First-principles data

rhombohedral Be₂Ni₃Si₂ (R3m) was studied in r2SCAN meta-GGA, where its states at the Fermi level per eV per atom of its element (Ni 3d) equals 0.38 and its states at the Fermi level per eV per atom of its element (Si 3p) equals 0.25.